First-principles data

Ti$_{4}$AuC$_{2}$S (space group P$\bar{6}$m2) by r2SCAN -> L* value 74, colour parameter a* 5, CIELAB b* 2, metric chroma C*$_{ab}$ 6
KLaSiSe$_{4}$ (space group P2$_{1}$), absolute temperature 300 K by r²SCAN+rVV10 -> phonon frequency at which cumulative κ$_{lat}$ reaches 50% of the total 25 cm^-1, phonon frequency at which cumulative κ$_{lat}$ reaches 90% of the total 133 cm^-1
NbVPt14 (space group No. 123) by r2SCAN -> ΔH$_{f}$ -0.4 eV per atom
cubic Ge(100)/orthorhombic InGaN$_{2}$(100) [wurtzite (11-20)] by r²SCAN+rVV10 with HSE06 band edges -> band offset VBM(Ge) − VBM(InGaN$_{2}$) 1.66 eV, band offset CBM(Ge) − CBM(InGaN$_{2}$) 0.737 eV
Hf$_{3}$Ni$_{2}$SiGe$_{3}$ (space group Cm) by r2SCAN -> ΔH$_{f}$ -0.6 eV per atom
Ba$_{3}$InAsP$_{2}$ (space group Cmce) by r2SCAN -> modulus of rigidity (G) 18 GPa, elastic modulus 46 GPa
zinc-blende AlSb by HSEsol -> computed direct gap E$_{g}$,dir 2.126 eV; vs measured: smallest direct gap 2.21 eV (298 K)
3C-SiC(110)/Ta$_{2}$Ni interface by r2SCAN -> interfacial energy σ 2.03 J m⁻²
Cu$_{2}$Al$_{3}$ (space group P$\bar{3}$m1) by r2SCAN -> net magnetization 0.0 Bohr magnetons per atom
(110) RuIn$_{2}$ surface (space group Fddd) by r2SCAN -> γ$_{surf}$ 1.1 J m⁻²
Rb$_{2}$SnTe$_{5}$ (space group I4/mcm) by r²SCAN+rVV10 -> pressure coefficient of the band gap dE_g/dP -85.5 meV/GPa, computed slope of E$_{g}$ versus the natural logarithm of volume 1.67 eV, computed dE_g^dir/d ln V 1.67 eV, bulk modulus 19.6 GPa
Pd$_{8}$BBi$_{2}$ (space group C2/m) by r2SCAN -> electric field gradient V$_{zz}$ at B 0.28 ×10²¹ V/m², boron electric field gradient (EFG) asymmetry parameter 0.09, magnitude of the B quadrupole coupling constant 0.273 MHz, frequency of the uppermost B NQR line 0.137 MHz, electric field gradient V$_{zz}$ at Bi 15.6 ×10²¹ V/m², bismuth electric field gradient (EFG) asymmetry parameter 0.56
BaPd$_{2}$Se$_{4}$ (space group P2$_{1}$/m), CB electrons by r²SCAN + spin-orbit coupling (remark: The undoped crystal's own electrons and holes change the coefficient by 10 μV/K or more up to 10¹⁸ per cm³ at 600 K and up to 10¹⁹ at 900 K, and the second set's often at heavier doping and lower temperature too. Those values hang on the gap, and on giving electrons and holes the same relaxation time. r2SCAN usually makes a gap too narrow. HSE06 gives these bands a gap of 1.09 eV) -> Seebeck coefficient (1e+18 cm⁻³ doping, 600 K) -523 uV/K, Seebeck coefficient (1e+19 cm⁻³ doping, 600 K) -347 uV/K, Seebeck coefficient (1e+20 cm⁻³ doping, 600 K) -160 uV/K, Seebeck coefficient (1e+21 cm⁻³ doping, 600 K) -35 uV/K
Mn2Os(CN)6 (space group P-31m) by r2SCAN -> absolute value of the spin moment μ$_{S}$ at the Mn site (SOC included) 4.23 μ_B
Mg$_{2}$CdZn$_{2}$S$_{5}$ (space group I$\bar{4}$m2), +3% biaxial (001) strain at constant perpendicular cell length by PBEsol -> total energy per atom referenced to zero strain 15.90 meV atom⁻¹, average in-plane normal stress (+ tensile, − compressive) 3.704 GPa
Ba$_{2}$SrV$_{2}$O$_{8}$ (space group R$\bar{3}$m) by G0W0+BSE -> E$_{b}$ (lowest direct exciton) 1.993 eV, E$_{opt}$ (first bright exciton) 4.612 eV, BSE refractive index at 589 nm 1.917